Formula & Space group & Method & Result \\
\hline
Sr$_{2}$InUS$_{6}$ & No. 146 & r2SCAN+rVV10 & NN In–S separation 2.57 Å; NN U–S separation 2.59 Å; NN Sr–S separation 2.96 Å \\
Ni$_{2}$CoSi & No. 123 & r²SCAN & NN Co–Si separation 2.43 Å; shortest Ni–Ni distance 2.43 Å \\
BaMg$_{2}$PdZn & No. 123 & r²SCAN & NN Pd–Zn separation 2.51 Å; NN Mg–Pd separation 2.54 Å; NN Ba–Mg separation 3.57 Å \\
LiPuF$_{6}$ & No. 148 & r²SCAN & NN Li–F separation 2.01 Å; NN Pu–F separation 2.06 Å \\
NiFe2Te2 & Ibam & r2SCAN+rVV10 & shortest Ni–Ni distance 2.35 Å; shortest Fe–Fe distance 2.42 Å; NN Ni–Te separation 2.64 Å \\
ScZr$_{2}$ & No. 12 & r²SCAN & shortest Sc–Sc distance 3.10 Å; shortest Zr–Zr distance 3.16 Å \\
Ti$_{2}$Mn & No. 139 & r²SCAN & NN Ti–Mn separation 2.56 Å \\
Hf$_{6}$PtAu & No. 200 & r²SCAN & shortest Hf–Hf distance 2.68 Å; NN Hf–Pt separation 3.02 Å; NN Hf–Au separation 3.03 Å \\
Y$_{2}$Cu$_{3}$Zn$_{5}$ & No. 115 & r²SCAN & NN Cu–Zn separation 2.39 Å; shortest Cu–Cu distance 2.44 Å; shortest Zn–Zn distance 2.52 Å; NN Y–Cu separation 3.03 Å \\
Ti$_{3}$Pd$_{3}$Pt$_{2}$ & No. 47 & r²SCAN & NN Ti–Pd separation 2.71 Å; shortest Pd–Pd distance 2.74 Å; NN Ti–Pt separation 2.75 Å \\
CsCaScF$_{6}$ & No. 74 & r²SCAN & NN Sc–F separation 2.00 Å; NN Ca–F separation 2.22 Å; NN Cs–F separation 3.06 Å \\
Y$_{5}$ScCu$_{6}$ & No. 71 & r²SCAN & NN Sc–Cu separation 2.83 Å; NN Y–Cu separation 2.90 Å \\
La$_{3}$Rh$_{2}$Zn$_{4}$ & No. 12 & r²SCAN & shortest Zn–Zn distance 2.50 Å; NN Rh–Zn separation 2.58 Å; NN La–Rh separation 3.03 Å \\
Ba$_{3}$Al$_{3}$P$_{5}$ & No. 167 & r2SCAN+rVV10 & NN Al–P separation 2.32 Å; NN Ba–P separation 3.15 Å \\